Simulation summary

At the full matrix elements in PBEsol, on HSE06's bands level, ordered In1.5Al0.5O3 (space group R-3) shows a μn computed using full matrix elements of 390 cm² V⁻¹ s⁻¹ and a hole mobility calculated with full matrix elements of 3 cm² V⁻¹ s⁻¹.
According to full matrix elements in PBEsol, on HSE06's bands, CdSiP2 (cadmium silicon phosphide) (space group I-42d) has a μn computed using full matrix elements of 520 cm² V⁻¹ s⁻¹.